Q: What does r2SCAN meta-GGA give for a (0001)-oriented Gd6WO12 surface in R-3 (remark: with the H2O split)?
A: The cation-site H2O adsorption energy is -1.46 eV and the cation-site adsorption energy of H2O relative to that of NH3 is -0.72 eV.

Q: What does r2SCAN+U give for a (010)-oriented Ce3(PO4)4 surface in P-1 (on: cation) (remark: with the H2O split)?
A: The cation-site H2O adsorption energy is -0.86 eV and the cation-site adsorption energy of H2O relative to that of NH3 is -0.06 eV.